First-principles data

With hybrid DFT (HSE06), we obtain for CuSiAsTe (space group R3m) a unit cell volume (hexagonal axes, 12 atoms) of 281.8 Å³.
With r²SCAN+rVV10, we obtain for IrBiO₃ (space group R-3, rhombohedral) a volume of the unit cell (hexagonal axes, Z = 6) of 425.7 Å³.